DFT results

NaSbSeTe [Pmn21], atomically thin sheet, 1-layer slab
functional: LDA
remark: doubtful
cleavage energy: 0.46 J/m2